DFT results

We ran DFT-r2SCAN on monoclinic Zn<sub>3</sub>Cu<sub>7</sub>Ca<sub>2</sub> [No. 10] and found that its stiffness matrix element C<sub>46</sub> is 2.1 GPa.